When Al2RuPd (space group Fm-3m) is calculated with WC, the volume of the conventional unit cell is 217.0 Å³ and the number of formula units Z is 4.
We ran r2SCAN+rVV10 on Hf2Se5 (space group R-3m) and found that its volume of the conventional unit cell (hexagonal axes, Z = 3) is 522.5 Å³.
When Cd2SeS (space group P-4m2) is calculated with r2SCAN, the volume of the conventional unit cell is 108.5 Å³ and the number of formula units Z is 1.
When CoCu4Ag4 (space group I4/mmm) is calculated with r2SCAN (remark: not the ground state), the volume of the conventional unit cell is 256.1 Å³ and the number of atoms in the cell is 18.
We ran r2SCAN on Pm(BH4)3 (space group Fm-3c) and found that its volume of the conventional unit cell (128 atoms) is 1450 Å³.
We ran HSE06 on Mg2SnSiN4 (space group I-4) and found that its volume of the conventional unit cell (16 atoms) is 193.6 Å³.
We ran MACE-MPA-0 (machine-learned potential) on ScGaO3 (space group P63/mmc) and found that its volume of the conventional unit cell (10 atoms) is 113.7 Å³.
When TaFe4 (space group I4/mmm) is calculated with r2SCAN, the volume of the conventional unit cell is 128.3 Å³ and the number of atoms in the cell is 10.
We ran r2SCAN+rVV10 on spinel zinc gallate and found that its volume of the conventional unit cell (56 atoms) is 573.4 Å³.
When Nb4ZnAlC2 (space group P-6m2) is calculated with PBEsol, the volume of the conventional unit cell (Z = 1) is 114.7 Å³.
We ran r2SCAN+rVV10 on Rb4Ce3PuS8 (space group R-3m) and found that its volume of the conventional unit cell (hexagonal axes, Z = 3) is 1407 Å³ and its volume per atom is 29.31 Å³.
We ran HSE06+D3(BJ) on 1T-palladium diselenide and found that its volume of the conventional unit cell is 55.64 Å³, its number of formula units Z is 1 and its volume per atom is 18.55 Å³.
We ran r2SCAN on TaFeB (space group P-62m) and found that its volume of the conventional unit cell (9 atoms) is 98.55 Å³.
We ran PET-MAD-S 1.6 (machine-learned potential) on Sc2AlN3 (space group C2/m) and found that its volume of the conventional unit cell (Z = 4) is 247.8 Å³.
When manganese aluminum boride MAB phase is calculated with PBE, the volume of the conventional unit cell is 91.27 Å³ and the number of atoms in the cell is 10.
We ran r2SCAN+D4 on AgNCO (space group Cmcm) and found that its volume of the conventional unit cell is 236.6 Å³ and its number of formula units Z is 4.
We ran r2SCAN on Zr8N2O (space group C2/m) and found that its volume of the conventional unit cell is 386.0 Å³, its number of atoms in the cell is 22 and its volume per atom is 17.54 Å³.
When V11Ir (space group Immm) is calculated with r2SCAN, the volume of the conventional unit cell is 317.3 Å³ and the number of formula units Z is 2.
We ran r2SCAN+rVV10 on C8O4Se2 (space group Pnnm) and found that its volume of the conventional unit cell (Z = 2) is 406.3 Å³ and its volume per atom is 14.51 Å³.
We ran BLYP on monoclinic chromium(III) chloride (remark: it relaxed far from the starting structure) and found that its volume of the conventional unit cell is 702.2 Å³, its number of atoms in the cell is 16 and its volume per atom is 43.89 Å³.
When Ir2AgZn4 (space group Cmmm) is calculated with r2SCAN+SOC, the volume of the conventional unit cell (Z = 2) is 213.9 Å³.
We ran PBE on Pd2GeSi (space group P21) and found that its volume of the conventional unit cell is 125.9 Å³ and its number of atoms in the cell is 8.
When Ba2ThO4 (space group Pbca) is calculated with r2SCAN, the volume of the conventional unit cell is 560.3 Å³ and the number of formula units Z is 4.
We ran r2SCAN on MnCo5 (space group P-62m) and found that its volume of the conventional unit cell is 67.50 Å³, its number of formula units Z is 1 and its volume per atom is 11.25 Å³.
We ran MS-PBEl on PtIrAl2 (space group I-4m2) and found that its volume of the conventional unit cell (Z = 2) is 113.1 Å³.
When indium nitride (InN) (space group Cmc21) is calculated with PET-OMAD-S (machine-learned potential), the volume of the conventional unit cell (Z = 4) is 124.2 Å³.
When AlTi3N4 (space group Pm-3m) is calculated with r2SCAN, the volume of the conventional unit cell (8 atoms) is 74.16 Å³.
We ran PBEsol on Pb2STe (space group R-3m) and found that its volume of the conventional unit cell (hexagonal axes) is 349.9 Å³ and its number of atoms in the cell is 12.
When LiSc(BH4)4 (space group Ccc2) is calculated with r2SCAN, the volume of the conventional unit cell is 829.0 Å³ and the number of atoms in the cell is 88.
We ran r2SCAN on LuNi2B2C (space group I4/mmm) and found that its volume of the conventional unit cell (12 atoms) is 124.8 Å³.
We ran PET-OMAD-S (machine-learned potential) on Hf3Ti2N5 (space group R-3m) and found that its volume of the conventional unit cell (hexagonal axes) is 316.7 Å³, its number of atoms in the cell is 30 and its volume per atom is 10.56 Å³.
When Ca2Mg4SbBi3 (space group Cm) is calculated with PBE, the volume of the conventional unit cell (Z = 2) is 604.4 Å³ and the volume per atom is 30.22 Å³.